DFT results

crystal  space group  system  functional  conduction-band effective mass [mₑ]  lab value
κ-gallium sesquioxide  Pna21, #33  -  r2SCAN  0.26  Ga2O3 (β, C2/m): electron mass 0.28 m_e (single crystal, approximate)
rhombohedral CuAsTeSe  R3m, #160  -  r²SCAN+rVV10  0.42  -
MgZnO2  I-42d  -0.75% biaxial strain in the (001) plane  HSE06  0.32  -
trigonal ZrLiCsCl6  P-31c, #163  -  r²SCAN+rVV10  21.00  -